{"compound": "Ag3Au12Sn", "space_group": "P4/mmm", "method": "DFT-r2SCAN", "V/N [Å³/atom]": 18}
{"compound": "Sc5Sb2", "space_group": "Cmcm", "method": "DFT-r2SCAN", "V/N [Å³/atom]": 23}